Crystal, Space group, Case, Theory, Formation energy with Fermi level in mid gap [eV]
GaPt₂Zr₂Sb, I4̄2d, "Te_Sb, under the most favorable growth conditions for the defect", r²SCAN with HSE06 band edges, 0.33